Computed values

TiRuCoP2 (I-4m2), at the lattice parameters of ScRuCoP2 / PBEsol+DMFT / electronic heat capacity coefficient γ 8.835 mJ/(mol K²)